First-principles data

BiO2 (C2/c); r2SCAN+D4; position of the strongest Raman peak above 50 cm⁻¹ 596 1/cm; Raman scattering efficiency of the strongest peak above 50 cm⁻¹ 15664.4 10⁻⁹ per cm and steradian; combined scattering efficiency of all Raman peaks above 50 cm⁻¹ (longitudinal optical phonons omitted) 31887.5 10⁻⁹ per cm and steradian; integrated intensity of the strongest Raman peak relative to the total above 50 cm⁻¹ (LO modes excluded) 49 %; ω_max(Γ) without LO-TO splitting 596 1/cm
chalcopyrite-type CuPN2; r2SCAN; position of the strongest Raman peak above 50 cm⁻¹ 606 1/cm; Raman scattering efficiency of the strongest peak above 50 cm⁻¹ 1079.1 10⁻⁹ per cm and steradian; combined scattering efficiency of all Raman peaks above 50 cm⁻¹ (longitudinal optical phonons omitted) 1511.1 10⁻⁹ per cm and steradian; integrated intensity of the strongest Raman peak relative to the total above 50 cm⁻¹ (LO modes excluded) 71 %; ω_max(Γ) without LO-TO splitting 1015 1/cm